Simulation summary

crystal; symmetry; theory; result
CaAl2O4; P21/m; rigid-ion Morse (force field); unit cell volume (14 atoms) 143.5 Å³
Ru2AuAl3; Cmmm, no. 65; PET-OMAD-S (machine-learned potential); "cell volume 164.7 Å³; number of atoms in the cell 12"